Simulation summary

With r2SCAN, we obtain for Mg3Pd2Cu (Cmmm) an avg. Bader vol. (Mg) of 5.6 Å³, an avg. Bader vol. (Pd) of 27.0 Å³ and an avg. Bader vol. (Cu) of 22.7 Å³.

With r2SCAN, we obtain for LaNiIr2 (R-3m) an avg. Bader vol. (La) of 18.9 Å³, an avg. Bader vol. (Ni) of 12.0 Å³ and an avg. Bader vol. (Ir) of 19.2 Å³.

Calculations on CaLa2MoO6 (P2_1/c) with r2SCAN+U yield an avg. Bader vol. (Ca) of 10.8 Å³, an avg. Bader vol. (La) of 18.5 Å³, an avg. Bader vol. (Mo) of 10.4 Å³ and an avg. Bader vol. (O) of 13.7 Å³.

Calculations on Cs2Sc2NpTe6 (C2/m) with r2SCAN+rVV10 yield an avg. Bader vol. (Cs) of 39.9 Å³, an avg. Bader vol. (Sc) of 12.0 Å³, an avg. Bader vol. (Np) of 22.0 Å³ and an avg. Bader vol. (Te) of 47.1 Å³.

With r2SCAN+U, we obtain for B2CrNi5O10 (Pmc2_1) an avg. Bader vol. (Ni) of 8.3 Å³, an avg. Bader vol. (Cr) of 7.7 Å³, an avg. Bader vol. (B) of 1.5 Å³ and an avg. Bader vol. (O) of 11.3 Å³.

Calculations on Ca3LiO6Os (R-3c) with r2SCAN yield an avg. Bader vol. (Li) of 3.3 Å³, an avg. Bader vol. (Ca) of 11.6 Å³, an avg. Bader vol. (Os) of 10.3 Å³ and an avg. Bader vol. (O) of 14.1 Å³.

Calculations on Hf3Mn4Nb (Pmmm) with r2SCAN yield an avg. Bader vol. (Hf) of 15.7 Å³, an avg. Bader vol. (Nb) of 17.0 Å³ and an avg. Bader vol. (Mn) of 17.3 Å³.

Calculations on LaPt3Sn (I4mm) with r2SCAN yield an avg. Bader vol. (La) of 21.0 Å³, an avg. Bader vol. (Pt) of 21.7 Å³ and an avg. Bader vol. (Sn) of 19.1 Å³.

Calculations on Al4Au2Ca (Pnma) with r2SCAN yield an avg. Bader vol. (Ca) of 13.2 Å³, an avg. Bader vol. (Au) of 36.2 Å³ and an avg. Bader vol. (Al) of 10.9 Å³.

Calculations on GePd4Sn3Sr2 (P-4m2) with r2SCAN yield an avg. Bader vol. (Sr) of 19.4 Å³, an avg. Bader vol. (Pd) of 23.6 Å³, an avg. Bader vol. (Sn) of 23.7 Å³ and an avg. Bader vol. (Ge) of 21.3 Å³.

Calculations on In2Mg3Rh3 (Pmmm) with r2SCAN yield an avg. Bader vol. (Mg) of 5.9 Å³, an avg. Bader vol. (Rh) of 24.7 Å³ and an avg. Bader vol. (In) of 20.8 Å³.

With r2SCAN, we obtain for CCo2CrGa (P4/mmm) an avg. Bader vol. (Cr) of 9.8 Å³, an avg. Bader vol. (Co) of 11.0 Å³, an avg. Bader vol. (Ga) of 14.0 Å³ and an avg. Bader vol. (C) of 8.4 Å³.